Computed values

r2SCAN predicts that Rh$_2$Ti$_3$Se$_7$S [No. 8] has an energy of formation of -1.05 eV/atom.